- orthorhombic CsRbCdBr4 [Ama2]: r2SCAN+rVV10 hole mass (along c) 4.2 m_e, hole mass (along a) 5.2 m_e, hole mass (along b) 5.3 m_e
- La<sub>2</sub>Zn<sub>5</sub>Sn [Cmcm]: r2SCAN meta-GGA (remark: metallic, and in good metals electrons carry most of the heat) bulk over shear modulus 1.64, longitudinal sound speed 4.30 km/s, transverse sound speed 2.49 km/s, mean sound speed 2.77 km/s, Debye temperature 296 K, minimum lattice thermal conductivity 0.67 W/(m K)
- YPdBC [P4/nmm]: r2SCAN meta-GGA plasma frequency 4.01 eV, rms Fermi velocity 6.73 ×10⁵ m/s, resistivity times mean free path 21.3 ×10⁻¹⁶ Ω m², lowest plasma frequency 3.96 eV, highest plasma frequency 4.10 eV, resistivity times mean free path along best axis 19.6 ×10⁻¹⁶ Ω m²
- Na<sub>2</sub>Ge<sub>3</sub>P<sub>3</sub> [C2/m]: r2SCAN meta-GGA gap slope with pressure -25.8 meV/GPa, calculated gap slope with log volume 0.80 eV, calculated least direct gap slope with log volume 0.96 eV, hydrostatic bulk modulus 31.0 GPa
- Cs<sub>2</sub>Ac<sub>2</sub>PaSe<sub>6</sub> [C2/m]: HSE06 hybrid DFT calculated least direct gap 2.34 eV
- Ac<sub>2</sub>OTe<sub>2</sub> [Ibam]: r2SCAN+rVV10 calculated least direct gap 1.22 eV, calculated band gap with spin-orbit coupling 0.66 eV
- Sr<sub>2</sub>Ca<sub>2</sub>Bi<sub>2</sub>Se [I4/mmm]: r2SCAN shifted to the HSE06 gap + spin-orbit coupling refractive index at 589 nm (across c) 3.56, refractive index at 589 nm (along c) 3.75
- Cu<sub>4</sub>Mo<sub>5</sub>O<sub>17</sub> [P-1]: r2SCAN + spin-orbit coupling (remark: The undoped crystal's own electrons and holes change the coefficient by 10 μV/K or more up to 10¹⁸ per cm³ at 600 K and up to 10²⁰ at 900 K, and the second set's often at heavier doping and lower temperature too. Those values, of which some even have their sign reversed, hang on the gap, and on giving electrons and holes the same relaxation time. r2SCAN usually makes a gap too narrow. HSE06 gives these bands a gap of 1.66 eV; The holes are so heavy that they may hop rather than move in bands, which the calculation assumes) undoped Seebeck coefficient (best conducting, 600 K) -194 μV/K, undoped Seebeck coefficient (best conducting, 900 K) -155 μV/K, undoped Seebeck coefficient (second, 600 K) -638 μV/K, undoped Seebeck coefficient (second, 900 K) -453 μV/K, undoped Seebeck coefficient (third, 600 K) 262 μV/K, undoped Seebeck coefficient (third, 900 K) 118 μV/K